Formula  Symmetry  Functional  Result
Ag2Br3  R-3c  SevenNet-0 (machine-learned potential)  cell volume V (hexagonal axes, Z = 6) 815.6 Å³
copper hafnium telluride Cu2HfTe3  C2/m, monoclinic  HSE  unit cell volume (24 atoms) 602.3 Å³
calcium oxide CaO  P63/mmc, hexagonal  r²SCAN  cell volume V (12 atoms) 165.5 Å³; volume per atom 13.79 Å³
Fe5Co4Ge  R-3m  r²SCAN  volume of the conventional unit cell (hexagonal axes) 343.5 Å³; number of formula units Z 3; volume per atom 11.45 Å³
AuLi2AsS4  P-42m  GGA-PBEsol  volume of the conventional unit cell (8 atoms) 163.1 Å³
BaHI  P4/nmm, tetragonal  r2SCAN+rVV10  unit-cell volume 170.8 Å³; number of atoms in the cell 6
copper zinc oxide CuZn2O3  P-4m2, tetragonal  r²SCAN  cell volume V 413.3 Å³; number of atoms in the cell 36; volume per atom 11.48 Å³
barium tin zirconium oxide BaSnZr2O6  Pmm2, orthorhombic  SevenNet-l3i5 (machine-learned potential)  cell volume V (10 atoms) 153.6 Å³
calcite-type MnCO3  -  HSEsol  unit cell volume (hexagonal axes, 30 atoms) 300.6 Å³
strontium gold silicide SrAuSi  I-4m2, tetragonal  r2SCAN+D3(BJ)  conventional cell volume (12 atoms) 287.0 Å³
aluminum vanadium oxide AlVO4  F-43m, cubic  GGA-PBEsol  unit cell volume 506.9 Å³; number of atoms in the cell 24
Zr-Ag-Ga compound ZrAgGa2  P4/mmm, tetragonal  optB86b-vdW  unit cell volume 69.78 Å³; number of atoms in the cell 4
copper titanium fluoride Cu2TiF6  P-31m, trigonal  PET-MAD-S 1.6+D3(BJ) (machine-learned potential)  unit cell volume 105.3 Å³; number of atoms in the cell 9; volume per atom 11.70 Å³
calcium indium chloride CaIn2Cl4  C2/m, monoclinic  r2SCAN+rVV10  volume of the unit cell 418.7 Å³; number of formula units Z 2; volume per atom 29.91 Å³
ScOF  Imma, orthorhombic  r²SCAN  unit cell volume 167.8 Å³; number of atoms in the cell 12
Fe-Co-Ni compound FeCo15Ni4  P4/mmm, tetragonal  GGA-PBEsol  cell volume 208.3 Å³; number of atoms in the cell 20; volume per atom 10.41 Å³